zirconium germanate (ZrGeO4) (space group #88) | optB88-vdW | unit-cell volume 259.1 Å³ | number of formula units Z 4
Ir3Fe (space group #194) | DFT (r2SCAN) (remark: not the ground state) | unit-cell volume (Z = 2) 110.7 Å³
CuLaSiH (space group #156) | r²SCAN+rVV10 | unit-cell volume (Z = 1) 65.24 Å³
Al2B3N4Sb (space group #44) | DFT-PBEsol | unit-cell volume (Z = 2) 210.2 Å³ | volume per atom 10.51 Å³
ZnCa3 (space group #187) | BEEF-vdW | unit-cell volume (Z = 1) 146.5 Å³
LuCs3As2S8 (space group #2) | r²SCAN+rVV10 | unit-cell volume (28 atoms) 855.7 Å³ | volume per atom 30.56 Å³
Au3Ir2 (space group #71) | MACE-MPA-0 (machine-learned potential) | unit-cell volume 163.9 Å³ | number of formula units Z 2
Ag2SeS (space group #166) | DFT-PBE | unit-cell volume (hexagonal axes) 235.8 Å³ | number of formula units Z 3 | volume per atom 19.65 Å³